Calculated properties

Calculations on CdZn7S6Te2 (P3m1) with PET-OMat-S (machine-learned potential) yield a unit cell volume of 370.6 Å³, a number of atoms in the cell of 16 and a volume per atom of 23.16 Å³.
Calculations on NiGa4 (I4/mmm, tetragonal) with DFT-r2SCAN yield a unit cell volume (Z = 2) of 166.7 Å³.
With DFT (LDA), we obtain for CoNiGe2Si2 (R-3m, rhombohedral) a unit cell volume (hexagonal axes) of 243.3 Å³, a number of atoms in the cell of 18 and a volume per atom of 13.52 Å³.
Calculations on Ni3Cu2Al (P-3m1, trigonal) with DFT-PBEsol yield a conventional cell volume (Z = 2) of 132.6 Å³ and a volume per atom of 11.05 Å³.
With PET-OMat-S (machine-learned potential), we obtain for Y2AlN (C2/m, monoclinic) a unit cell volume (Z = 2) of 161.3 Å³.
With DFT-PBEsol, we obtain for Tl3In2Cl2Br3 (Cm, monoclinic) a unit cell volume of 667.5 Å³ and a number of formula units Z of 2.
With DFT-PBEsol, we obtain for LiLaScCd (F-43m) a cell volume (Z = 4) of 398.6 Å³ and a volume per atom of 24.91 Å³.
Calculations on HfTaNb4 (C2/m, monoclinic) with DFT-r2SCAN yield a conventional cell volume (Z = 2) of 223.7 Å³.
With DFT-r2SCAN, we obtain for LiGe (P4/mmm, tetragonal) a conventional cell volume of 30.96 Å³ and a number of atoms in the cell of 2.
Calculations on YPdCdGe2 (I-4m2, tetragonal) with r2SCAN+SOC yield a cell volume (10 atoms) of 194.2 Å³.
Calculations on Cs2HgO2 (I4/mmm, tetragonal) with DFT-PBEsol yield a volume of the unit cell (Z = 2) of 269.3 Å³.
Calculations on LaAgSbH (P4/nmm, tetragonal) with DFT-r2SCAN yield a volume of the conventional unit cell (Z = 2) of 162.5 Å³.